Simulation summary

Task: estimate the PBE result for Eu₃SeF₄ (space group #166).
Answer: net magnetization 2.62 μB/atom

Task: estimate the r2SCAN result for ZrNbRe2 (space group Fm-3m).
Answer: net magnetization 0.00 μB/atom

Q: What does r2SCAN give for LiSc₂O₃ (space group #141)?
A: The net magnetization is 0.00 μB/atom.

Q: What does r2SCAN give for Tl2ZnCl4 (space group I-42m)?
A: The net magnetization is 0.00 μB/atom.

Q: What does r2SCAN give for Sr₃Fe₂TeO₉ (space group #165)?
A: The net magnetization is 0.00 μB/atom.

Q: What does r2SCAN give for PrIr₂Be₂ (space group #70) (remark: 4f moments left out)?
A: The net magnetization is 0.00 μB/atom.

Task: estimate the r2SCAN+rVV10 result for Th₂(CN₂)N₂ (space group #164).
Answer: net magnetization 0.00 μB/atom

Task: estimate the HSE06+D3 result for SiAsH (space group Pnma).
Answer: net magnetization 0.00 μB/atom

Task: estimate the r2SCAN result for BaPtSi (space group P213).
Answer: net magnetization 0.00 μB/atom

Q: What does r2SCAN+D4 give for β-As₂Te₃ (space group #166)?
A: The net magnetization is 0.00 μB/atom.

Task: estimate the PBE result for B19 VPt.
Answer: net magnetization 0.00 μB/atom

Q: What does HSE06 give for K₃Nb₃O₆(BO₃)₂ (space group #157)?
A: The net magnetization is 0.00 μB/atom.

Task: estimate the PBE result for TlF (space group #199).
Answer: net magnetization 0.00 μB/atom

Q: What does r2SCAN+rVV10 give for K4BaU3O12 (space group Im-3m)?
A: The net magnetization is 0.00 μB/atom.

Q: What does r2SCAN give for PtGeO₄ (space group #10)?
A: The net magnetization is 0.00 μB/atom.

Task: estimate the r2SCAN result for CaTlIn (space group #186).
Answer: net magnetization 0.00 μB/atom

Task: estimate the r2SCAN result for RbCu₃V₄O₁₂ (space group #204).
Answer: net magnetization 0.00 μB/atom

Q: What does r2SCAN give for Zn₂VN₃ (space group #36)?
A: The net magnetization is 0.00 μB/atom.

Q: What does r2SCAN give for Cs₃PO₃S (space group #11)?
A: The net magnetization is 0.00 μB/atom.

Task: estimate the r2SCAN result for BaSrPdH₆ (space group #41).
Answer: net magnetization 0.00 μB/atom

Q: What does r2SCAN+rVV10 give for Ca₅MgP₄ (space group #31)?
A: The net magnetization is 0.00 μB/atom.

Task: estimate the r2SCAN+rVV10 result for Sr₂CaI₆ (space group #136).
Answer: net magnetization 0.00 μB/atom

Task: estimate the PBE result for LuF₃ (space group #148).
Answer: net magnetization 0.00 μB/atom

Task: estimate the r2SCAN+rVV10 result for Zr₅OsSn₂ (space group #140).
Answer: net magnetization 0.00 μB/atom